At the harmonic phonons (r2SCAN+U, with PBEsol+U's Born charges) level, LiBeCr(PO4)2 in P3 shows an ω_upper/ω_lower of the lowest-lying phonon gap (r2SCAN+U, 1 if none) of 1.05, an E_ZPE (r²SCAN+U) of 101.0 meV/atom, a S_vib (298 K, r2SCAN+U) of 159 J/(mol K) and a harmonic isochoric heat capacity at 298 K from r2SCAN with a Hubbard U correction of 196 J/(mol K).
At the harmonic phonons (r2SCAN+U, with PBEsol+U's Born charges) level, MnPO4 in C2/c shows an ω_upper/ω_lower of the lowest-lying phonon gap (r2SCAN+U, 1 if none) of 1.05, an E_ZPE (r²SCAN+U) of 92.8 meV/atom, a S_vib (298 K, r2SCAN+U) of 87.6 J/(mol K) and a harmonic isochoric heat capacity at 298 K from r2SCAN with a Hubbard U correction of 96.0 J/(mol K).
According to r2SCAN+U, harmonic, delafossite CuGaO2 in R-3m has an ω_upper/ω_lower of the lowest-lying phonon gap (r2SCAN+U, 1 if none) of 1.1, an E_ZPE (r²SCAN+U) of 64.8 meV/atom and a S_vib (298 K, r2SCAN+U) of 82.4 J/(mol K). In experiments on it, the standard entropy is 83.3 J/(mol K) (298 K).
According to r2SCAN+U, harmonic, Li2TiO3 in C2/c has an ω_upper/ω_lower of the lowest-lying phonon gap (r2SCAN+U, 1 if none) of 1.05, an E_ZPE (r²SCAN+U) of 73.4 meV/atom, a S_vib (298 K, r2SCAN+U) of 91.2 J/(mol K) and a harmonic CV per unit volume at 298 K from r2SCAN with a Hubbard U correction of 3.53 MJ/(m³·K). When Li2TiO3 (A) is measured, the standard entropy is 91.76 J/(mol K) (298 K).
At the r2SCAN+U, harmonic level, LiVO3 in P21/c shows an ω_upper/ω_lower of the lowest-lying phonon gap (r2SCAN+U, 1 if none) of 1.05, an E_ZPE (r²SCAN+U) of 74.2 meV/atom and a S_vib (298 K, r2SCAN+U) of 97.5 J/(mol K).
According to harmonic phonons (r2SCAN+U, with PBEsol+U's Born charges), NiTiTeO6 in P42nm has an ω_upper/ω_lower of the lowest-lying phonon gap (r2SCAN+U, 1 if none) of 1.02, an E_ZPE (r²SCAN+U) of 74.9 meV/atom, a S_vib (298 K, r2SCAN+U) of 143.1 J/(mol K) and a harmonic isochoric heat capacity at 298 K from r2SCAN with a Hubbard U correction of 162.9 J/(mol K).
At the r2SCAN+U, harmonic level, V2O5 in P2_1/c shows an ω_upper/ω_lower of the lowest-lying phonon gap (r2SCAN+U, 1 if none) of 1.24, an E_ZPE (r²SCAN+U) of 76.8 meV/atom and a S_vib (298 K, r2SCAN+U) of 133.7 J/(mol K). Experiment gives V2O5 (Pmmn) a standard entropy of 31.3 cal/(mol K) (298.15 K).
At the harmonic phonons (r2SCAN+U, with PBEsol's Born charges) level, Gd3CuO6 in P-1 shows an ω_upper/ω_lower of the lowest-lying phonon gap (r2SCAN+U, 1 if none) of 1.02, an E_ZPE (r²SCAN+U) of 58.1 meV/atom, a S_vib (298 K, r2SCAN+U) of 221 J/(mol K) and a harmonic isochoric heat capacity at 298 K from r2SCAN with a Hubbard U correction of 201 J/(mol K).
At the harmonic phonons (r2SCAN+U, with PBEsol+U's Born charges) level, perovskite MnVO3 in Pnma shows an ω_upper/ω_lower of the lowest-lying phonon gap (r2SCAN+U, 1 if none) of 1.1, an E_ZPE (r²SCAN+U) of 64.1 meV/atom, a S_vib (298 K, r2SCAN+U) of 94.5 J/(mol K) and a harmonic isochoric heat capacity at 298 K from r2SCAN with a Hubbard U correction of 97.5 J/(mol K).
According to harmonic phonons (r2SCAN+U, with PBEsol+U's Born charges), LiCr(CO3)2 in R-3 (element: Li) has an ω_upper/ω_lower of the lowest-lying phonon gap (r2SCAN+U, 1 if none) of 1.02, an E_ZPE (r²SCAN+U) of 111.4 meV/atom, a S_vib (298 K, r2SCAN+U) of 127 J/(mol K), a harmonic isochoric heat capacity at 298 K from r2SCAN with a Hubbard U correction of 147 J/(mol K), a mean lithium vibration frequency ⟨ω⟩ at the r²SCAN+U level of 288 1/cm and an average force constant of lithium (r²SCAN+U) of 36 N/m.
According to harmonic phonons (r2SCAN+U, with PBEsol+U's Born charges), GaMoO4 in I4_1md has an ω_upper/ω_lower of the lowest-lying phonon gap (r2SCAN+U, 1 if none) of 1, an E_ZPE (r²SCAN+U) of 73.2 meV/atom, a S_vib (298 K, r2SCAN+U) of 99.6 J/(mol K) and a harmonic isochoric heat capacity at 298 K from r2SCAN with a Hubbard U correction of 109.8 J/(mol K).
At the harmonic phonons (r2SCAN+U, with PBEsol+U's Born charges) level, Dy3CrO6 in R-3 shows an ω_upper/ω_lower of the lowest-lying phonon gap (r2SCAN+U, 1 if none) of 1.13, an E_ZPE (r²SCAN+U) of 61.7 meV/atom, a S_vib (298 K, r2SCAN+U) of 202 J/(mol K) and a harmonic isochoric heat capacity at 298 K from r2SCAN with a Hubbard U correction of 197 J/(mol K).